Simulation summary

[DFT (r2SCAN)] Au2RuO5 (space group P1): net moment m per formula unit = 0.00 μB
[DFT (PBE)] Al4Si2C5 (space group R-3m): net moment m per formula unit = 0.00 μB
[PBEsol+U] La2TiNiO6 (space group Fm-3m) (remark: another spin order may be lower): net moment m per formula unit = 2.0 μB
[r2SCAN+rVV10] Pd3VSe4 (space group P-43m): net moment m per formula unit = 1.09 μB